r2SCAN gives EuAu2F8 (space group I422) a reaction energy for F2 evolution of 3.14 eV per molecule and a first-stage gravimetric F2 release capacity of 13.6 %.
r2SCAN gives CsKAgF6 (space group Cm) a reaction energy for F2 evolution of 1.09 eV per molecule and a first-stage gravimetric F2 release capacity of 4.8 %.